DFT results

| Formula | Symmetry | Functional | Remark | Result |
|---|---|---|---|---|
| defect chalcopyrite In2HgTe4 | - | MS2 | - | cell volume (14 atoms) 492.4 Å³ |
| CaGa2O4 | P21/m | r2SCAN | - | cell volume 158.9 Å³; number of formula units Z 2 |
| Ti3SnS8 | R-3m, No. 166 | GFN1-xTB (tight binding) | doubtful: it relaxed to a cell whose proportions differ from the given one's by over 8% | cell volume (hexagonal axes, Z = 3) 626.2 Å³ |
| RbAuSe2 | C2/m | HSE06 | - | cell volume 276.1 Å³; number of atoms in the cell 8; volume per atom 34.51 Å³ |
| AuNb2C | P63/mmc, No. 194 | r2SCAN | - | cell volume (Z = 2) 119.8 Å³; volume per atom 14.97 Å³ |
| HfSiC2 | R3m, No. 160 | PBEsol | - | cell volume (hexagonal axes) 621.4 Å³; number of atoms in the cell 48; volume per atom 12.95 Å³ |
| CoMoAs2 | P63/mmc | optPBE-vdW | - | cell volume (Z = 2) 123.0 Å³; volume per atom 15.37 Å³ |
| defect chalcopyrite Ga2ZnSe4 | I-4, No. 82 | PET-OMat-S (machine-learned potential) | - | cell volume (Z = 2) 351.7 Å³; volume per atom 25.12 Å³ |
| PdSrSb | P63/mmc, No. 194 | PBEsol | - | cell volume (Z = 2) 159.2 Å³; volume per atom 26.54 Å³ |
| Mg3S2Se | Immm, No. 71 | SevenNet-0 (machine-learned potential) | - | cell volume 227.0 Å³; number of formula units Z 2 |
| IrGa6TeSe | P-62c, No. 190 | MACE-MPA-0 (machine-learned potential) | - | cell volume 361.2 Å³; number of formula units Z 2 |
| PbCu2GeCl6 | R-3, No. 148 | r2SCAN+rVV10 | - | cell volume (hexagonal axes, 30 atoms) 747.7 Å³ |